DFT results

At the Boltzmann equation in r2SCAN, with Tl's mass set to 39.1 level, Tl2Sr2Pb2Mg3Ge4S16 (space group I-42d, No. 122) (temperature: 300, mass of: Tl, mass: 39.1) shows an orientation-averaged phonon thermal conductivity at room temperature from the Boltzmann transport equation using r²SCAN and a modified mass for one element of 0.54 W/mK, a maximum directional κ_L at room temperature from the r2SCAN phonon Boltzmann transport equation with one element's mass modified of 0.55 W/mK, a lattice thermal conductivity along the least conductive direction at room temperature (BTE, r2SCAN, one element's atomic mass modified) of 0.50 W/mK, a lattice thermal conductivity anisotropy κ_max/κ_min at room temperature with one element's mass changed (BTE, r2SCAN) of 1.10, a mean phonon thermal conductivity of the isotopically pure crystal at room temperature from the Boltzmann transport equation in r2SCAN, with the mass of one element altered of 0.54 W/mK and an average frequency-normalised phonon broadening at room temperature from Boltzmann transport in r2SCAN with a modified mass for one element of 4.39 %.

At the Boltzmann equation in r2SCAN+rVV10, with Li's mass set to 108 level, LiCuGa2Te4 (space group I-4) (temperature: 300, mass of: Li, mass: 108.0) shows an orientation-averaged phonon thermal conductivity at room temperature from the Boltzmann transport equation using r²SCAN and a modified mass for one element of 4.39 W/mK, a maximum directional κ_L at room temperature from the r2SCAN phonon Boltzmann transport equation with one element's mass modified of 4.41 W/mK, a lattice thermal conductivity along the least conductive direction at room temperature (BTE, r2SCAN, one element's atomic mass modified) of 4.39 W/mK, a lattice thermal conductivity anisotropy κ_max/κ_min at room temperature with one element's mass changed (BTE, r2SCAN) of 1.00, a mean phonon thermal conductivity of the isotopically pure crystal at room temperature from the Boltzmann transport equation in r2SCAN, with the mass of one element altered of 4.50 W/mK and an average frequency-normalised phonon broadening at room temperature from Boltzmann transport in r2SCAN with a modified mass for one element of 1.60 %.